* Rb2PdSe2 (space group Immm), at 300 K: r²SCAN+rVV10 median speed of heat-carrying phonons along the lowest-κ direction 1.3 km/s, median relaxation time of heat-carrying phonons along the lowest-κ direction 8.5 ps
* C10H8Br2Fe (space group P21): r²SCAN+rVV10 elastic stiffness C11 18.3 GPa, elastic stiffness C12 8.6 GPa, elastic stiffness C13 5.0 GPa, elastic stiffness C22 19.6 GPa, elastic stiffness C23 10.1 GPa, elastic stiffness C33 21.3 GPa
* BaMgSn$_2$Te$_4$ (space group P2/m): PET-OMAD-S (machine-learned potential) volume per atom 33.0 Å³/atom
* I4$_1$/amd tin(100) on a R3m nickel(II) sulfide (10$\bar{1}$1) substrate: r²SCAN+rVV10 minimum distance across the interface d$_{min}$ 2.58 Å
* Al(OH)$_2$Br·2H$_2$O (space group C2/c), p-type conduction: HSE06 + spin-orbit coupling (remark: The holes are so heavy that they may hop rather than move in bands, which the calculation assumes) Seebeck coefficient at 300 K and a carrier concentration of 1e+18 cm⁻³ 755 μV K⁻¹, Seebeck coefficient at 300 K and a carrier concentration of 1e+19 cm⁻³ 556 μV K⁻¹, Seebeck coefficient at 300 K and a carrier concentration of 1e+20 cm⁻³ 359 μV K⁻¹, Seebeck coefficient at 300 K and a carrier concentration of 1e+21 cm⁻³ 167 μV K⁻¹
* La$_3$Ni$_3$Si$_7$ (space group Amm2): r2SCAN incompressibility 115 GPa
* BaAgScS$_3$ (space group P2$_1$/m): r²SCAN + spin-orbit coupling (remark: The undoped crystal's own electrons and holes change the coefficient by 10 μV/K or more up to 10¹⁸ per cm³ at 900 K, and the second set's often at heavier doping and lower temperature too. Those values hang on the gap, and on giving electrons and holes the same relaxation time. r2SCAN usually makes a gap too narrow. HSE06 gives these bands a gap of 1.66 eV) σ/τ (undoped, best-conducting axis, 600 K) 0.00038 ×10¹⁸ per Ω m s, σ/τ (undoped, best-conducting axis, 900 K) 0.020 ×10¹⁸ per Ω m s, σ$_2$/τ (undoped, 600 K) 0.00020 ×10¹⁸ per Ω m s, σ$_2$/τ (undoped, 900 K) 0.010 ×10¹⁸ per Ω m s, undoped σ/τ along the least conducting axis at 600 K 4.6e-05 ×10¹⁸ per Ω m s, undoped σ/τ along the least conducting axis at 900 K 0.0019 ×10¹⁸ per Ω m s
* Hf$_2$NbVN$_4$ (space group P$\bar{1}$), P$\bar{1}$ ordering, 60% unlike pairs: PBEsol+SOC (remark: doubtful: it includes the strain energy of another functional's geometry) formation enthalpy -1.52 eV per atom
* Sr$_2$AlGeP (space group P2$_1$/m), Sr vacancy, 2e site at (0.18, 0.25, 0.4), most favorable growth conditions for the defect: r²SCAN+rVV10 with HSE06 band edges formation energy ΔE$_f$ with the Fermi level at the center of the bandgap 3.17 eV
* LaNi$_2$Ge$_2$ (space group I4/mmm): r2SCAN imaginary part of the interband dielectric function at 3 eV 9.2, imaginary part of the interband dielectric function at 5 eV 11
* Rb$_2$TcCl$_5$F (space group I4mm): r²SCAN+rVV10 magnitude of C$_Q$(Tc) 14.4 MHz, highest Tc NQR frequency 2.39 MHz, F-site V$_{zz}$ 10.8 ×10²¹ V/m², η$_Q$(F) 0.00
* zirconium diiodide (space group P$\bar{3}$m1): r²SCAN+D3(BJ) formation enthalpy -1.13 eV per atom [lab value: ZrI2 (phase not stated): formation enthalpy = -259.41 kJ/mol (298 K)]
* NaRh$_2$O$_4$ (space group Pnma): r2SCAN Na-site V$_{zz}$ -0.21 ×10²¹ V/m², η$_Q$(Na) 0.70, magnitude of C$_Q$(Na) 0.521 MHz, highest Na NQR frequency 0.281 MHz
* Na$_2$AuCoO$_4$ (space group Amm2), (010) surface plane, 3.6 Å thick film: PBEsol (remark: not the ground state) magnetization M 0.25 μB/atom
* Ba$_5$Bi$_2$O$_2$ (space group P4/mmm): r²SCAN+rVV10 and r²SCAN Tr(ε$_∞$)/3 8.39
* Pb$_2$B$_2$O$_5$ (space group P1), interstitial H atom, optimal growth conditions for forming the defect: r²SCAN with HSE06 band edges formation energy ΔE$_f$ with the Fermi level at the center of the bandgap 0.33 eV